Calculated properties

formula & method & remark & result & experimental value \\
\hline
Cu(111) on SiC(110) (zinc blende structure) & r2SCAN+rVV10 & this method failed its lab check & work of separation 2.82 J/m²; work of adhesion (at most twice the metal's surface energy) 2.82 J/m²; contact angle 59 degrees & Cu on SiC: work of adhesion = 0.898 J/m² (ceramic, 1408 K, liquid metal with 4.3 at% Si, reaction-bonded SiC, sessile drop contact angle) \\
Pnma GdAlO3(110) on P63/mmc InSe(0001) & r2SCAN+rVV10 & - & work of separation 0.340 J/m²; shortest distance across 3.00 Å; interface dipole 0.0668 eV & - \\
TiAl(110)/ZnAs$_{2}$(100) & r2SCAN+rVV10 & this method failed a lab check: work of separation & work of separation 1.57 J/m² & - \\
Pm-3m LaMg(100) on Fm-3m LaS(100) & r2SCAN+rVV10 & - & work of separation 1.13 J/m²; shortest distance across 2.90 Å; contact potential 0.508 eV & - \\